Calculated properties

tetragonal Ta₂WFe (P4/mmm, #123) was studied in DFT-r2SCAN, where its interband imaginary permittivity ε″ at 0.5 eV equals 53, its interband imaginary permittivity ε″ at 0.75 eV equals 42, its interband imaginary permittivity ε″ at 1 eV equals 38, its interband imaginary permittivity ε″ at 1.25 eV equals 29, its interband imaginary permittivity ε″ at 1.5 eV equals 23 and its interband imaginary permittivity ε″ at 2 eV equals 27. hexagonal YMgIr (P6̄2m, #189) was studied in DFT-r2SCAN, where its interband imaginary permittivity ε″ at 3 eV equals 14 and its interband imaginary permittivity ε″ at 5 eV equals 6.6. tetragonal Y₅CS₄ (I4/mmm, #139) was studied in DFT-r2SCAN, where its interband imaginary permittivity ε″ at 0.5 eV equals 65, its interband imaginary permittivity ε″ at 0.75 eV equals 13, its interband imaginary permittivity ε″ at 1 eV equals 4.6, its interband imaginary permittivity ε″ at 1.25 eV equals 2.7, its interband imaginary permittivity ε″ at 1.5 eV equals 2.2 and its interband imaginary permittivity ε″ at 2 eV equals 5.1. Within r2SCAN+rVV10, orthorhombic La₄SbTeSe₂ (Imma, #74) is found to have an interband imaginary permittivity ε″ at 3 eV of 5.7 and an interband imaginary permittivity ε″ at 5 eV of 8.3. Within DFT-r2SCAN, tetragonal Zr₃TlIn₂ (P4/mmm, #123) is found to have an interband imaginary permittivity ε″ at 3 eV of 17 and an interband imaginary permittivity ε″ at 5 eV of 12. Within DFT-r2SCAN, orthorhombic BaCaCuGeSi₂ (Fmmm, #69) is found to have an interband imaginary permittivity ε″ at 0.5 eV of 8.5, an interband imaginary permittivity ε″ at 0.75 eV of 8.5, an interband imaginary permittivity ε″ at 1 eV of 16, an interband imaginary permittivity ε″ at 1.25 eV of 13, an interband imaginary permittivity ε″ at 1.5 eV of 13 and an interband imaginary permittivity ε″ at 2 eV of 14. Within DFT-r2SCAN, orthorhombic Mg₆Ir₅Zn (Cmmm, #65) is found to have an interband imaginary permittivity ε″ at 3 eV of 7.7 and an interband imaginary permittivity ε″ at 5 eV of 5.8. Within DFT-r2SCAN, orthorhombic NaBiSn₂S₄ (Fmm2, #42) is found to have an interband imaginary permittivity ε″ at 0.5 eV of 4.4, an interband imaginary permittivity ε″ at 0.75 eV of 5.0, an interband imaginary permittivity ε″ at 1 eV of 6.1, an interband imaginary permittivity ε″ at 1.25 eV of 8.1, an interband imaginary permittivity ε″ at 1.5 eV of 9.1 and an interband imaginary permittivity ε″ at 2 eV of 12. PdPtGa (Pnma) was studied in DFT-r2SCAN, where its interband imaginary permittivity ε″ at 3 eV equals 12 and its interband imaginary permittivity ε″ at 5 eV equals 6.6. monoclinic LaAu₁₁Zn (C2/m, #12) was studied in DFT-r2SCAN, where its interband imaginary permittivity ε″ at 0.5 eV equals 106, its interband imaginary permittivity ε″ at 0.75 eV equals 61, its interband imaginary permittivity ε″ at 1 eV equals 49, its interband imaginary permittivity ε″ at 1.25 eV equals 34, its interband imaginary permittivity ε″ at 1.5 eV equals 23 and its interband imaginary permittivity ε″ at 2 eV equals 15. Within DFT-r2SCAN, cubic PdAu (Pm3̄m, #221) is found to have an interband imaginary permittivity ε″ at 3 eV of 9.4 and an interband imaginary permittivity ε″ at 5 eV of 4.5. Within DFT-r2SCAN, tetragonal MnCo₂CuN (P4/mmm, #123) is found to have an interband imaginary permittivity ε″ at 3 eV of 12 and an interband imaginary permittivity ε″ at 5 eV of 7.9. tetragonal Sc₂ZrP₂ (P4/mbm, #127) was studied in DFT-r2SCAN, where its interband imaginary permittivity ε″ at 3 eV equals 12 and its interband imaginary permittivity ε″ at 5 eV equals 9.5. Within DFT-r2SCAN, tetragonal MgRhAu₂ (I4/mmm, #139) is found to have an interband imaginary permittivity ε″ at 3 eV of 12 and an interband imaginary permittivity ε″ at 5 eV of 5.0. Rh2ZnSn (P4/mmm) was studied in DFT-r2SCAN, where its interband imaginary permittivity ε″ at 0.5 eV equals 37, its interband imaginary permittivity ε″ at 0.75 eV equals 24, its interband imaginary permittivity ε″ at 1 eV equals 20, its interband imaginary permittivity ε″ at 1.25 eV equals 20, its interband imaginary permittivity ε″ at 1.5 eV equals 19 and its interband imaginary permittivity ε″ at 2 eV equals 15. Within DFT-r2SCAN, hexagonal CaLaPt₈Ga₂ (P6/mmm, #191) is found to have an interband imaginary permittivity ε″ at 3 eV of 13 and an interband imaginary permittivity ε″ at 5 eV of 5.8. Within DFT-r2SCAN, tetragonal Sr₂Pd₄Sn₃Sb (P4̄m2, #115) is found to have an interband imaginary permittivity ε″ at 0.5 eV of 49, an interband imaginary permittivity ε″ at 0.75 eV of 43, an interband imaginary permittivity ε″ at 1 eV of 45, an interband imaginary permittivity ε″ at 1.25 eV of 29, an interband imaginary permittivity ε″ at 1.5 eV of 16 and an interband imaginary permittivity ε″ at 2 eV of 9.0. tetragonal NiRh₆Pt (P4/mmm, #123) was studied in DFT-r2SCAN, where its interband imaginary permittivity ε″ at 3 eV equals 16 and its interband imaginary permittivity ε″ at 5 eV equals 4.3. Within DFT-r2SCAN, tetragonal Pd₄Pt₅Ge₄ (I4/m, #87) is found to have an interband imaginary permittivity ε″ at 3 eV of 12 and an interband imaginary permittivity ε″ at 5 eV of 8.7. Within DFT-r2SCAN, tetragonal Mg₂Pd₈As (P4/mmm, #123) is found to have an interband imaginary permittivity ε″ at 0.5 eV of 57, an interband imaginary permittivity ε″ at 0.75 eV of 35, an interband imaginary permittivity ε″ at 1 eV of 26, an interband imaginary permittivity ε″ at 1.25 eV of 30, an interband imaginary permittivity ε″ at 1.5 eV of 29 and an interband imaginary permittivity ε″ at 2 eV of 21. tetragonal Y₄Ru₃In (P4/mmm, #123) was studied in DFT-r2SCAN, where its interband imaginary permittivity ε″ at 0.5 eV equals 62, its interband imaginary permittivity ε″ at 0.75 eV equals 31, its interband imaginary permittivity ε″ at 1 eV equals 33, its interband imaginary permittivity ε″ at 1.25 eV equals 24, its interband imaginary permittivity ε″ at 1.5 eV equals 18 and its interband imaginary permittivity ε″ at 2 eV equals 13. tetragonal VRuIr₆ (P4/mmm, #123) was studied in DFT-r2SCAN, where its interband imaginary permittivity ε″ at 3 eV equals 26 and its interband imaginary permittivity ε″ at 5 eV equals 8.7. tetragonal La₅Sb₄S (I4/m, #87) was studied in r2SCAN+rVV10, where its interband imaginary permittivity ε″ at 0.5 eV equals 2.2, its interband imaginary permittivity ε″ at 0.75 eV equals 0.92, its interband imaginary permittivity ε″ at 1 eV equals 0.80, its interband imaginary permittivity ε″ at 1.25 eV equals 3.3, its interband imaginary permittivity ε″ at 1.5 eV equals 7.4 and its interband imaginary permittivity ε″ at 2 eV equals 8.1. LaPdCuIn (R3m) was studied in DFT-r2SCAN, where its interband imaginary permittivity ε″ at 3 eV equals 11 and its interband imaginary permittivity ε″ at 5 eV equals 7.2. Hf4MoZn3 (P4/mmm) was studied in DFT-r2SCAN, where its interband imaginary permittivity ε″ at 0.5 eV equals 64, its interband imaginary permittivity ε″ at 0.75 eV equals 36, its interband imaginary permittivity ε″ at 1 eV equals 23, its interband imaginary permittivity ε″ at 1.25 eV equals 28, its interband imaginary permittivity ε″ at 1.5 eV equals 22 and its interband imaginary permittivity ε″ at 2 eV equals 21. La2CF (R3m) was studied in DFT-r2SCAN, where its interband imaginary permittivity ε″ at 0.5 eV equals 0.00, its interband imaginary permittivity ε″ at 0.75 eV equals 0.56, its interband imaginary permittivity ε″ at 1 eV equals 4.4, its interband imaginary permittivity ε″ at 1.25 eV equals 5.3, its interband imaginary permittivity ε″ at 1.5 eV equals 6.1 and its interband imaginary permittivity ε″ at 2 eV equals 7.0. Mo3Al2Si4 (C2) was studied in DFT-r2SCAN, where its interband imaginary permittivity ε″ at 0.5 eV equals 25, its interband imaginary permittivity ε″ at 0.75 eV equals 12, its interband imaginary permittivity ε″ at 1 eV equals 6.8, its interband imaginary permittivity ε″ at 1.25 eV equals 7.4, its interband imaginary permittivity ε″ at 1.5 eV equals 10 and its interband imaginary permittivity ε″ at 2 eV equals 15. tetragonal Ba₂Pd₄In₃Bi (P4̄m2, #115) was studied in DFT-r2SCAN, where its interband imaginary permittivity ε″ at 0.5 eV equals 71, its interband imaginary permittivity ε″ at 0.75 eV equals 42, its interband imaginary permittivity ε″ at 1 eV equals 36, its interband imaginary permittivity ε″ at 1.25 eV equals 39, its interband imaginary permittivity ε″ at 1.5 eV equals 26 and its interband imaginary permittivity ε″ at 2 eV equals 8.5. orthorhombic Th₂Ru₂Tl (Cmmm, #65) was studied in DFT-r2SCAN, where its interband imaginary permittivity ε″ at 0.5 eV equals 55, its interband imaginary permittivity ε″ at 0.75 eV equals 34, its interband imaginary permittivity ε″ at 1 eV equals 30, its interband imaginary permittivity ε″ at 1.25 eV equals 30, its interband imaginary permittivity ε″ at 1.5 eV equals 25 and its interband imaginary permittivity ε″ at 2 eV equals 20. Cr2GaC (R-3m) was studied in DFT-r2SCAN, where its interband imaginary permittivity ε″ at 3 eV equals 16 and its interband imaginary permittivity ε″ at 5 eV equals 13. tetragonal Y₅GaS₄ (I4/m, #87) was studied in DFT-r2SCAN, where its interband imaginary permittivity ε″ at 3 eV equals 6.2 and its interband imaginary permittivity ε″ at 5 eV equals 5.1. Within DFT-r2SCAN, rhombohedral Ti₂SnP (R3m, #160) is found to have an interband imaginary permittivity ε″ at 3 eV of 19 and an interband imaginary permittivity ε″ at 5 eV of 10.